Computed values

Task: estimate the r2SCAN meta-GGA result for MnPd2Au2 (C2/m).
Answer: E_above_hull 30 meV/atom, atomisation energy per atom 3.97 eV/atom, DOS at the Fermi level 0.33 per eV per atom, γ_bare 3.85 mJ/(mol K²), theoretical density 13.78 g/cm³ and E_form (SOC) -0.319 eV/atom

Task: estimate the r2SCAN meta-GGA result for hexagonal SrNi4C (P6/mmm).
Answer: E_above_hull 75 meV/atom, atomisation energy per atom 4.67 eV/atom, DOS at the Fermi level 0.59 per eV per atom, γ_bare 8.28 mJ/(mol K²) and theoretical density 7.30 g/cm³